{"formula": "tetragonal SnCdNa₂S₄", "sg": "I4̄, No. 82", "xc": "r2SCAN+rVV10", "mean electron mass [electron masses]": 0.34}
{"formula": "rhombohedral BiNaSTe", "sg": "R3m, No. 160", "xc": "r2SCAN", "mean electron mass [electron masses]": 0.20}
{"formula": "monoclinic ZrMnLi₂S₄", "sg": "P2/m, No. 10", "xc": "r2SCAN", "mean electron mass [electron masses]": 0.57}
{"formula": "KMgCo2Cl8", "sg": "P-1", "xc": "r2SCAN+U+rVV10", "mean electron mass [electron masses]": 15.00}
{"formula": "monoclinic EuK₄Ge₂Se₆", "sg": "C2, No. 5", "xc": "r2SCAN+rVV10", "mean electron mass [electron masses]": 0.88}
{"formula": "monoclinic Ga₄Se₃S", "sg": "Cm, No. 8", "case": "under +1.5% shear between [010] and [100]", "xc": "rev-vdW-DF2", "mean electron mass [electron masses]": 0.12}
{"formula": "monoclinic BiTe₂", "sg": "C2/m, No. 12", "case": "isolated sheet, 2-layer-thick film", "xc": "r2SCAN+D3(BJ)", "mean electron mass [electron masses]": 0.40}
{"formula": "monoclinic C₁₀H₁₄O₂", "sg": "Cc, No. 9", "xc": "r2SCAN+rVV10", "mean electron mass [electron masses]": 13.00}